crystal & space group & method & result & experimental value \\
\hline
Pt3NbLa2Ge4 & P-4m2 & r2SCAN meta-GGA & hull distance 49 meV per atom; crystal binding energy relative to isolated atoms 5.63 eV per atom; density of states at the Fermi level 0.36 per eV per atom; bare linear specific-heat coefficient γb 8.4 mJ/(mol K²); density 10.41 g/cm³; formation energy per atom including spin-orbit coupling -0.933 eV per atom & - \\
RhRu4Ta5 & P4/mmm & r2SCAN meta-GGA & hull distance 75 meV per atom; crystal binding energy relative to isolated atoms 7.41 eV per atom; density of states at the Fermi level 0.76 per eV per atom; bare linear specific-heat coefficient γb 18.0 mJ/(mol K²); density 14.84 g/cm³; formation energy per atom including spin-orbit coupling -0.381 eV per atom & - \\
Ba3Au2Sn3 & Cmcm & r2SCAN meta-GGA & hull distance 43 meV per atom; crystal binding energy relative to isolated atoms 3.62 eV per atom; density of states at the Fermi level 0.73 per eV per atom; bare linear specific-heat coefficient γb 13.68 mJ/(mol K²); density 7.16 g/cm³; formation energy per atom including spin-orbit coupling -0.780 eV per atom & - \\
OsCuRaO5 & C2/c & r²SCAN+U & hull distance 52 meV per atom; density of states at the Fermi level 0.19 per eV per atom; bare linear specific-heat coefficient γb 3.60 mJ/(mol K²); density 8.19 g/cm³; formation energy per atom including spin-orbit coupling -1.613 eV per atom & - \\
Sr2In3 & Fdd2 & r2SCAN meta-GGA & hull distance 46 meV per atom; crystal binding energy relative to isolated atoms 2.71 eV per atom; density of states at the Fermi level 0.44 per eV per atom; bare linear specific-heat coefficient γb 5.15 mJ/(mol K²); density 5.39 g/cm³ & - \\
GaLa2Si & Amm2 & r2SCAN meta-GGA & hull distance 0.0 meV per atom; crystal binding energy relative to isolated atoms 4.62 eV per atom; density of states at the Fermi level 0.50 per eV per atom; bare linear specific-heat coefficient γb 4.72 mJ/(mol K²); density 5.76 g/cm³ & - \\
Fe2La2C2N & C2/m & r2SCAN meta-GGA & hull distance 196 meV per atom; crystal binding energy relative to isolated atoms 5.70 eV per atom; density of states at the Fermi level 0.26 per eV per atom; bare linear specific-heat coefficient γb 4.34 mJ/(mol K²); density 7.11 g/cm³ & - \\
Sc6Pd5Cu & Immm & r2SCAN meta-GGA & hull distance 1 meV per atom; crystal binding energy relative to isolated atoms 4.85 eV per atom; density of states at the Fermi level 0.66 per eV per atom; bare linear specific-heat coefficient γb 18.7 mJ/(mol K²); density 6.75 g/cm³ & - \\
AlPt12Ni3 & P4/mmm & r2SCAN meta-GGA & hull distance 22 meV per atom; crystal binding energy relative to isolated atoms 5.60 eV per atom; density of states at the Fermi level 1.23 per eV per atom; bare linear specific-heat coefficient γb 46.2 mJ/(mol K²); density 18.34 g/cm³; formation energy per atom including spin-orbit coupling -0.223 eV per atom & - \\
Zn3Au4CaSr2 & P-4m2 & r2SCAN meta-GGA & hull distance 71 meV per atom; crystal binding energy relative to isolated atoms 2.96 eV per atom; density of states at the Fermi level 0.47 per eV per atom; bare linear specific-heat coefficient γb 11.2 mJ/(mol K²); density 8.60 g/cm³; formation energy per atom including spin-orbit coupling -0.585 eV per atom & - \\
Ta3SbS8 & P63mc & r2SCAN meta-GGA & hull distance 47 meV per atom; crystal binding energy relative to isolated atoms 5.09 eV per atom; density of states at the Fermi level 0.31 per eV per atom; bare linear specific-heat coefficient γb 8.6 mJ/(mol K²); density 5.66 g/cm³; formation energy per atom including spin-orbit coupling -0.917 eV per atom & - \\
Fe4NiPt3 & C2/m & r2SCAN meta-GGA & hull distance 8 meV per atom; crystal binding energy relative to isolated atoms 5.33 eV per atom; density of states at the Fermi level 0.55 per eV per atom; bare linear specific-heat coefficient γb 10.32 mJ/(mol K²); density 13.55 g/cm³; formation energy per atom including spin-orbit coupling -0.275 eV per atom & - \\
Hf3Mg5 & P4/mmm & r2SCAN meta-GGA & hull distance 28 meV per atom; crystal binding energy relative to isolated atoms 3.43 eV per atom; density of states at the Fermi level 0.65 per eV per atom; bare linear specific-heat coefficient γb 12.32 mJ/(mol K²); density 6.09 g/cm³; formation energy per atom including spin-orbit coupling 0.023 eV per atom & - \\
La3Rh4In4 & Immm & r2SCAN meta-GGA & hull distance 46 meV per atom; crystal binding energy relative to isolated atoms 4.66 eV per atom; density of states at the Fermi level 0.52 per eV per atom; bare linear specific-heat coefficient γb 13.5 mJ/(mol K²); density 8.62 g/cm³ & - \\
B20 CoGe & P213 & r2SCAN meta-GGA & hull distance 84 meV per atom; crystal binding energy relative to isolated atoms 4.32 eV per atom; density of states at the Fermi level 0.25 per eV per atom; bare linear specific-heat coefficient γb 1.18 mJ/(mol K²); density 9.05 g/cm³ & CoGe (Ni3Sn4 type, C2/m): density 8.24 g/cm³ (pycnometric) \\
GaZn2V & P4/mmm & r2SCAN meta-GGA & hull distance 0.0 meV per atom; crystal binding energy relative to isolated atoms 2.79 eV per atom; density of states at the Fermi level 0.24 per eV per atom; bare linear specific-heat coefficient γb 2.24 mJ/(mol K²); density 7.52 g/cm³ & - \\
Pd6Ga2As & P-62m & r2SCAN meta-GGA & hull distance 7 meV per atom; crystal binding energy relative to isolated atoms 4.25 eV per atom; density of states at the Fermi level 0.35 per eV per atom; bare linear specific-heat coefficient γb 7.29 mJ/(mol K²); density 10.45 g/cm³ & - \\
Al2Ti4CN & P-3m1 & r2SCAN meta-GGA & hull distance 4 meV per atom; crystal binding energy relative to isolated atoms 5.83 eV per atom; density of states at the Fermi level 0.51 per eV per atom; bare linear specific-heat coefficient γb 9.68 mJ/(mol K²); density 4.19 g/cm³ & Ti2AlC0.5N0.5 (alloy, MAX phase, P63/mmc): Sommerfeld coefficient 6 mJ/(mol K²) (low-temperature heat capacity); Ti2AlC0.5N0.5 (alloy, hexagonal, P63/mmc): density 4.2 g/cm³ (polycrystal, experimental density) \\
GaAgPd2Sc4 & R-3m & r2SCAN meta-GGA & hull distance 27 meV per atom; crystal binding energy relative to isolated atoms 4.43 eV per atom; density of states at the Fermi level 0.59 per eV per atom; bare linear specific-heat coefficient γb 11.12 mJ/(mol K²); density 6.35 g/cm³ & - \\
Ti3Ge & I-4 & r2SCAN meta-GGA & hull distance 16 meV per atom; crystal binding energy relative to isolated atoms 4.97 eV per atom; density of states at the Fermi level 0.82 per eV per atom; bare linear specific-heat coefficient γb 7.76 mJ/(mol K²); density 5.36 g/cm³ & - \\
Zn2PdLa8 & C2/m & r2SCAN meta-GGA & hull distance 35 meV per atom; crystal binding energy relative to isolated atoms 3.76 eV per atom; density of states at the Fermi level 0.99 per eV per atom; bare linear specific-heat coefficient γb 25.6 mJ/(mol K²); density 6.62 g/cm³ & - \\
Ga3Au4CuLa2 & P-4m2 & r2SCAN meta-GGA & hull distance 27 meV per atom; crystal binding energy relative to isolated atoms 4.07 eV per atom; density of states at the Fermi level 0.44 per eV per atom; bare linear specific-heat coefficient γb 10.3 mJ/(mol K²); density 10.8 g/cm³; formation energy per atom including spin-orbit coupling -0.699 eV per atom & - \\
Pt8Ti & I4/mmm & r2SCAN meta-GGA & hull distance 0.0 meV per atom; crystal binding energy relative to isolated atoms 6.06 eV per atom; density of states at the Fermi level 0.97 per eV per atom; bare linear specific-heat coefficient γb 20.61 mJ/(mol K²); density 19.59 g/cm³; formation energy per atom including spin-orbit coupling -0.469 eV per atom & - \\
Zn4Ba4N & I4/mmm & r2SCAN meta-GGA & hull distance 79 meV per atom; crystal binding energy relative to isolated atoms 2.36 eV per atom; density of states at the Fermi level 0.74 per eV per atom; bare linear specific-heat coefficient γb 15.75 mJ/(mol K²); density 5.04 g/cm³ & - \\